Within r²SCAN, Ba4AuN (Cmcm) is found to have a C44 of 8.5 GPa, a C55 of 8.8 GPa and a C66 of 4.9 GPa.
Within r²SCAN, Bi2Cu(SeO3)4 (P21/c) is found to have a C44 of 27.2 GPa, a C55 of 25.6 GPa, a C66 of 17.8 GPa, a C15 of 0.1 GPa, a C25 of 0.7 GPa and a C35 of 8.5 GPa.
Within r²SCAN, strontium zinc tungstate (Fm-3m) is found to have a C11 of 235 GPa, a C12 of 113 GPa and a C44 of 83.1 GPa.
Within r²SCAN, Ta2Co3Ir3 (Pmmm) is found to have a C11 of 339 GPa, a C12 of 183 GPa, a C13 of 207 GPa, a C22 of 384 GPa, a C23 of 232 GPa and a C33 of 414 GPa.
Within r2SCAN+U, Ag2MnF5 (C2/c) is found to have a C44 of 18.2 GPa, a C55 of 20.8 GPa, a C66 of 8.7 GPa, a C15 of 1.7 GPa, a C25 of -13.1 GPa and a C35 of -17.7 GPa.
Sr2Cu2O5 (Pbam) was studied in r²SCAN, where its C44 equals 66.2 GPa, its C55 equals 74.2 GPa and its C66 equals 78.3 GPa.
Within r2SCAN+rVV10 and r2SCAN, MgCd2ZnTe4 (I-4) is found to have a C11 of 56.2 GPa, a C12 of 37.4 GPa, a C13 of 37.5 GPa, a C33 of 56.6 GPa, a C44 of 21.4 GPa and a C66 of 21.9 GPa.
Ca2Ir2Sb (C2/c) was studied in r²SCAN, where its C44 equals 33.1 GPa, its C55 equals 45.8 GPa, its C66 equals 50.8 GPa, its C15 equals -16.5 GPa, its C25 equals 2.6 GPa and its C35 equals -15.1 GPa.